DFT results

r2SCAN gives CuNiZrTe3 [C2/m] a Ni–Te nearest-neighbor distance of 2.56 angstrom, a Cu–Te nearest-neighbor distance of 2.57 angstrom and a Zr–Te nearest-neighbor distance of 2.78 angstrom. r2SCAN predicts that Sr4HfN4 [P-1] has an E_form of -1.2 eV atom⁻¹. r²SCAN with HSE06 band edges gives Ga on N's site in ScGa3N4 [Cm] (site 2a at 0.31 0 0.3, in the growth that favours it most) (remark: further charges may be stable) a formation energy (EF = Eg/2) of 3.84 eV. r2SCAN gives Be2Ge2As3P [C2] a total (electronic + ionic) dielectric constant of 12. r2SCAN predicts that YRh2Ga2 [P4/nmm] has an elastic stiffness constant C11 of 181 GPa, an elastic stiffness constant C12 of 105 GPa, an elastic stiffness constant C13 of 121 GPa, an elastic stiffness constant C33 of 182 GPa, an elastic stiffness constant C44 of 24.8 GPa and an elastic stiffness constant C66 of 36.6 GPa. HSE06 gives Mg4ZnS5 [I-4m2] a theoretical bandgap energy of 4.2 eV. r2SCAN predicts that CrTi3S6 [P-31c] has a ρλ along the worst axis of 126 ×10⁻¹⁶ Ω m². HSE03 predicts that cubic perovskite BaFeO3 has a D(E) averaged from about 0.4 eV below to about 0.4 eV above EF of 0.102 states/eV per atom and a maximum local spin moment of 3.713 Bohr magnetons.